DFT results

r²SCAN+rVV10 run on C16H11N3 (P-1) finished: mean Bader basin volume (C) = 10.3 Å³, mean Bader basin volume (H) = 6.6 Å³, mean Bader basin volume (N) = 14.3 Å³
r²SCAN+rVV10 run on GdKPo2 (R-3m) finished: mean Bader basin volume (K) = 22.7 Å³, mean Bader basin volume (Gd) = 19.9 Å³, mean Bader basin volume (Po) = 54.4 Å³
r²SCAN+rVV10 run on Sn5BiSb4 (tin bismuth antimonide) (I4/mmm) finished: mean Bader basin volume (Sn) = 26.0 Å³, mean Bader basin volume (Bi) = 32.1 Å³, mean Bader basin volume (Sb) = 31.8 Å³
DFT (r2SCAN) run on YMg2Au intermetallic (F-43m) finished: mean Bader basin volume (Y) = 17.4 Å³, mean Bader basin volume (Mg) = 11.6 Å³, mean Bader basin volume (Au) = 44.8 Å³
DFT (r2SCAN) run on Li2B6O9F2 (Cc) finished: mean Bader basin volume (Li) = 3.4 Å³, mean Bader basin volume (B) = 1.4 Å³, mean Bader basin volume (O) = 16.5 Å³, mean Bader basin volume (F) = 15.6 Å³
DFT (r2SCAN) run on CaCo4Ga8 (I4/mmm) finished: mean Bader basin volume (Ca) = 12.6 Å³, mean Bader basin volume (Co) = 13.2 Å³, mean Bader basin volume (Ga) = 15.1 Å³
DFT (r2SCAN) run on La10O3Si8 (P6/mmm) finished: mean Bader basin volume (La) = 22.8 Å³, mean Bader basin volume (Si) = 27.4 Å³, mean Bader basin volume (O) = 14.1 Å³
r²SCAN+rVV10 run on AtSe4W (P-1) finished: mean Bader basin volume (W) = 13.4 Å³, mean Bader basin volume (Se) = 27.1 Å³, mean Bader basin volume (At) = 46.8 Å³